Calculated properties

- HfZrO4 (P-4m2, no. 115): PET-OMat-S (machine-learned potential) unit cell volume (6 atoms) 68.40 Å³, volume per atom 11.40 Å³
- CsTeSeO6 (Imma, no. 74): SevenNet-l3i5 (machine-learned potential) unit cell volume 536.5 Å³, number of atoms in the cell 36
- CuMo8 (I4/mmm, no. 139): hybrid DFT (HSE06) unit cell volume 272.0 Å³, number of formula units Z 2
- ZrNb4Si2Sb (I4/mcm, no. 140): DFT (r2SCAN) unit cell volume 565.1 Å³, number of formula units Z 4
- KAgH2O2 (Pm): SevenNet-0 (machine-learned potential) unit cell volume (Z = 1) 91.25 Å³
- CdHg2ZnTe3S (Pm): DFT-PBEsol unit cell volume 242.0 Å³, number of formula units Z 1, volume per atom 30.25 Å³
- calcite-type CrBO3: hybrid DFT (HSE06) unit cell volume (hexagonal axes, Z = 6) 258.3 Å³
- LaAgCdAs2 (P3m1): DFT (r2SCAN) unit cell volume 121.6 Å³, number of formula units Z 1